Q: What does r2SCAN give for YIr3 (R-3m)?
A: The energy above hull (E_hull) is 12 meV atom⁻¹, the cohesive energy (E_coh) is 7.02 eV atom⁻¹, the density of states at the Fermi energy is 0.91 per eV per atom, the bare electronic specific heat coefficient γ is 8.56 mJ/(mol K²), the mass density is 15.75 g/cm3 and the formation energy per atom including spin-orbit coupling is -0.653 eV atom⁻¹.

Task: estimate the r2SCAN result for VCr6Mn2 (C2/m).
Answer: energy above hull (E_hull) 273 meV atom⁻¹, cohesive energy (E_coh) 3.34 eV atom⁻¹, density of states at the Fermi energy 0.62 per eV per atom, bare electronic specific heat coefficient γ 13.14 mJ/(mol K²) and mass density 6.63 g/cm3

Task: estimate the r2SCAN result for LuRu (Pm-3m).
Answer: energy above hull (E_hull) 0.0 meV atom⁻¹, cohesive energy (E_coh) 5.76 eV atom⁻¹, density of states at the Fermi energy 0.79 per eV per atom, bare electronic specific heat coefficient γ 3.72 mJ/(mol K²) and mass density 12.61 g/cm3

Q: What does r2SCAN give for La2Pd4Ga3Bi (P-4m2)?
A: The energy above hull (E_hull) is 111 meV atom⁻¹, the cohesive energy (E_coh) is 4.31 eV atom⁻¹, the density of states at the Fermi energy is 0.56 per eV per atom, the bare electronic specific heat coefficient γ is 13.2 mJ/(mol K²), the mass density is 8.90 g/cm3 and the formation energy per atom including spin-orbit coupling is -0.794 eV atom⁻¹.

Task: estimate the r2SCAN result for Sc4Mg5Ag2 (P2/m).
Answer: energy above hull (E_hull) 65 meV atom⁻¹, cohesive energy (E_coh) 2.82 eV atom⁻¹, density of states at the Fermi energy 0.81 per eV per atom, bare electronic specific heat coefficient γ 21.1 mJ/(mol K²) and mass density 3.48 g/cm3

Task: estimate the r2SCAN result for ScRu4Sn3 (I4/mmm).
Answer: energy above hull (E_hull) 0.0 meV atom⁻¹, cohesive energy (E_coh) 5.25 eV atom⁻¹, density of states at the Fermi energy 0.18 per eV per atom, bare electronic specific heat coefficient γ 3.44 mJ/(mol K²), mass density 10.29 g/cm3 and formation energy per atom including spin-orbit coupling -0.375 eV atom⁻¹

Task: estimate the r2SCAN result for La4Pd3Ag (Pmm2).
Answer: energy above hull (E_hull) 12 meV atom⁻¹, cohesive energy (E_coh) 4.55 eV atom⁻¹, density of states at the Fermi energy 0.83 per eV per atom, bare electronic specific heat coefficient γ 15.60 mJ/(mol K²) and mass density 7.72 g/cm3

Task: estimate the r2SCAN result for Ca2ZnAl3 (Cm).
Answer: energy above hull (E_hull) 13 meV atom⁻¹, cohesive energy (E_coh) 3.08 eV atom⁻¹, density of states at the Fermi energy 0.37 per eV per atom, bare electronic specific heat coefficient γ 5.16 mJ/(mol K²) and mass density 2.85 g/cm3

Q: What does r2SCAN give for Ti4AsN3 (P6_3/mmc)?
A: The energy above hull (E_hull) is 69 meV atom⁻¹, the cohesive energy (E_coh) is 6.15 eV atom⁻¹, the density of states at the Fermi energy is 0.31 per eV per atom, the bare electronic specific heat coefficient γ is 5.92 mJ/(mol K²) and the mass density is 5.79 g/cm3.

Q: What does r2SCAN+rVV10 give for BiSb2Te3 (P-3m1)?
A: The energy above hull (E_hull) is 7 meV atom⁻¹, the cohesive energy (E_coh) is 2.77 eV atom⁻¹, the density of states at the Fermi energy is 0.015 per eV per atom, the bare electronic specific heat coefficient γ is 0.18 mJ/(mol K²), the mass density is 6.95 g/cm3 and the formation energy per atom including spin-orbit coupling is -0.127 eV atom⁻¹.

Task: estimate the r2SCAN result for MgIn2GaSn2 (Ibam).
Answer: energy above hull (E_hull) 81 meV atom⁻¹, cohesive energy (E_coh) 2.64 eV atom⁻¹, density of states at the Fermi energy 0.32 per eV per atom, bare electronic specific heat coefficient γ 4.56 mJ/(mol K²), mass density 6.13 g/cm3 and formation energy per atom including spin-orbit coupling 0.009 eV atom⁻¹

Q: What does r2SCAN+rVV10 give for In4GeSb2Po (I-42m)?
A: The energy above hull (E_hull) is 12 meV atom⁻¹, the cohesive energy (E_coh) is 3.00 eV atom⁻¹, the density of states at the Fermi energy is 0.002 per eV per atom, the bare electronic specific heat coefficient γ is 0.032 mJ/(mol K²), the mass density is 5.98 g/cm3 and the formation energy per atom including spin-orbit coupling is -0.144 eV atom⁻¹.

Task: estimate the r2SCAN result for Co5Ga3Sn2 (Cmcm).
Answer: energy above hull (E_hull) 97 meV atom⁻¹, cohesive energy (E_coh) 3.88 eV atom⁻¹, density of states at the Fermi energy 0.58 per eV per atom, bare electronic specific heat coefficient γ 13.7 mJ/(mol K²), mass density 8.63 g/cm3 and formation energy per atom including spin-orbit coupling -0.016 eV atom⁻¹

Task: estimate the r2SCAN result for LaInGe2 (P4_2mc).
Answer: energy above hull (E_hull) 74 meV atom⁻¹, cohesive energy (E_coh) 4.03 eV atom⁻¹, density of states at the Fermi energy 0.23 per eV per atom, bare electronic specific heat coefficient γ 2.20 mJ/(mol K²) and mass density 6.77 g/cm3

Task: estimate the r2SCAN result for RhBiSb (P21/c).
Answer: energy above hull (E_hull) 60 meV atom⁻¹, cohesive energy (E_coh) 3.74 eV atom⁻¹, density of states at the Fermi energy 0.30 per eV per atom, bare electronic specific heat coefficient γ 2.10 mJ/(mol K²), mass density 10.05 g/cm3 and formation energy per atom including spin-orbit coupling -0.283 eV atom⁻¹

Q: What does r2SCAN give for ordered Hf0.5Zr0.5 (Pmma)?
A: The energy above hull (E_hull) is 32 meV atom⁻¹, the cohesive energy (E_coh) is 6.02 eV atom⁻¹, the density of states at the Fermi energy is 0.66 per eV per atom, the bare electronic specific heat coefficient γ is 1.56 mJ/(mol K²), the mass density is 9.77 g/cm3 and the formation energy per atom including spin-orbit coupling is 0.007 eV atom⁻¹.

Q: What does r2SCAN+rVV10 give for Cs3U2NpSe9 (P-3m1)?
A: The energy above hull (E_hull) is 29 meV atom⁻¹, the cohesive energy (E_coh) is 4.36 eV atom⁻¹, the density of states at the Fermi energy is 0.33 per eV per atom, the bare electronic specific heat coefficient γ is 11.7 mJ/(mol K²) and the mass density is 6.15 g/cm3.

Q: What does r2SCAN give for Ti2Ge3 (Cmce)?
A: The energy above hull (E_hull) is 124 meV atom⁻¹, the cohesive energy (E_coh) is 4.61 eV atom⁻¹, the density of states at the Fermi energy is 0.43 per eV per atom, the bare electronic specific heat coefficient γ is 5.10 mJ/(mol K²) and the mass density is 6.21 g/cm3.

Q: What does r2SCAN give for Sr2Pt2Zn15 (R-3m)?
A: The energy above hull (E_hull) is 67 meV atom⁻¹, the cohesive energy (E_coh) is 2.26 eV atom⁻¹, the density of states at the Fermi energy is 0.26 per eV per atom, the bare electronic specific heat coefficient γ is 11.4 mJ/(mol K²), the mass density is 8.20 g/cm3 and the formation energy per atom including spin-orbit coupling is -0.300 eV atom⁻¹.

Task: estimate the r2SCAN result for ZrCuZn11 (C2/m).
Answer: energy above hull (E_hull) 0.0 meV atom⁻¹, cohesive energy (E_coh) 2.16 eV atom⁻¹, density of states at the Fermi energy 0.19 per eV per atom, bare electronic specific heat coefficient γ 5.7 mJ/(mol K²) and mass density 7.80 g/cm3

Q: What does r2SCAN give for tetragonal triiron boride (Fe3B) (I-4)?
A: The energy above hull (E_hull) is 38 meV atom⁻¹, the cohesive energy (E_coh) is 5.19 eV atom⁻¹, the density of states at the Fermi energy is 0.50 per eV per atom, the bare electronic specific heat coefficient γ is 4.72 mJ/(mol K²) and the mass density is 7.50 g/cm3.
As measured, it has a density of 7.3 g/cm³ (tetragonal).

Q: What does r2SCAN give for MgPdTi6S12 (C2/m)?
A: The energy above hull (E_hull) is 5 meV atom⁻¹, the cohesive energy (E_coh) is 4.96 eV atom⁻¹, the density of states at the Fermi energy is 0.47 per eV per atom, the bare electronic specific heat coefficient γ is 22.2 mJ/(mol K²) and the mass density is 3.60 g/cm3.

Q: What does r2SCAN give for Co2AlB2 (P4/mbm)?
A: The energy above hull (E_hull) is 89 meV atom⁻¹, the cohesive energy (E_coh) is 5.33 eV atom⁻¹, the density of states at the Fermi energy is 0.33 per eV per atom, the bare electronic specific heat coefficient γ is 3.85 mJ/(mol K²) and the mass density is 6.43 g/cm3.

Task: estimate the r2SCAN result for TiCu9In2 (R-3m).
Answer: energy above hull (E_hull) 77 meV atom⁻¹, cohesive energy (E_coh) 3.70 eV atom⁻¹, density of states at the Fermi energy 0.45 per eV per atom, bare electronic specific heat coefficient γ 12.6 mJ/(mol K²) and mass density 8.51 g/cm3

Task: estimate the r2SCAN result for Tb2BiO2 (I4/mmm) (remark: 4f levels left out).
Answer: energy above hull (E_hull) 0.0 meV atom⁻¹, density of states at the Fermi energy 0.12 per eV per atom, bare electronic specific heat coefficient γ 1.40 mJ/(mol K²), mass density 9.12 g/cm3 and formation energy per atom including spin-orbit coupling -2.958 eV atom⁻¹

Task: estimate the r2SCAN+rVV10 result for Ba6Te3SeBr2 (C2/m).
Answer: energy above hull (E_hull) 10 meV atom⁻¹, cohesive energy (E_coh) 4.31 eV atom⁻¹, density of states at the Fermi energy 0.35 per eV per atom, bare electronic specific heat coefficient γ 10.0 mJ/(mol K²), mass density 5.11 g/cm3 and formation energy per atom including spin-orbit coupling -2.094 eV atom⁻¹

Q: What does r2SCAN give for NbCuGeSi (P4/nmm)?
A: The energy above hull (E_hull) is 24 meV atom⁻¹, the cohesive energy (E_coh) is 5.09 eV atom⁻¹, the density of states at the Fermi energy is 0.20 per eV per atom, the bare electronic specific heat coefficient γ is 1.88 mJ/(mol K²) and the mass density is 7.33 g/cm3.

Task: estimate the r2SCAN result for TaFe4 (I4/m).
Answer: energy above hull (E_hull) 43 meV atom⁻¹, cohesive energy (E_coh) 5.33 eV atom⁻¹, density of states at the Fermi energy 0.58 per eV per atom, bare electronic specific heat coefficient γ 6.85 mJ/(mol K²), mass density 10.52 g/cm3 and formation energy per atom including spin-orbit coupling -0.013 eV atom⁻¹

Task: estimate the r2SCAN result for Ca2RuPt3Si4 (P-4m2).
Answer: energy above hull (E_hull) 0.0 meV atom⁻¹, cohesive energy (E_coh) 5.62 eV atom⁻¹, density of states at the Fermi energy 0.39 per eV per atom, bare electronic specific heat coefficient γ 9.2 mJ/(mol K²), mass density 8.54 g/cm3 and formation energy per atom including spin-orbit coupling -0.991 eV atom⁻¹

Q: What does r2SCAN give for Ca3Ir6P5 (Pmmn)?
A: The energy above hull (E_hull) is 80 meV atom⁻¹, the cohesive energy (E_coh) is 5.62 eV atom⁻¹, the density of states at the Fermi energy is 0.33 per eV per atom, the bare electronic specific heat coefficient γ is 10.9 mJ/(mol K²), the mass density is 10.3 g/cm3 and the formation energy per atom including spin-orbit coupling is -0.889 eV atom⁻¹.

Task: estimate the r2SCAN result for ordered Sr0.75Ca0.25Sn3 (P4/mmm).
Answer: energy above hull (E_hull) 75 meV atom⁻¹, cohesive energy (E_coh) 3.28 eV atom⁻¹, density of states at the Fermi energy 0.24 per eV per atom, bare electronic specific heat coefficient γ 2.24 mJ/(mol K²), mass density 6.41 g/cm3 and formation energy per atom including spin-orbit coupling -0.367 eV atom⁻¹

Task: estimate the r2SCAN+rVV10 result for La6As5F (C2/m).
Answer: energy above hull (E_hull) 41 meV atom⁻¹, cohesive energy (E_coh) 5.46 eV atom⁻¹, density of states at the Fermi energy 0.32 per eV per atom, bare electronic specific heat coefficient γ 9.0 mJ/(mol K²) and mass density 6.09 g/cm3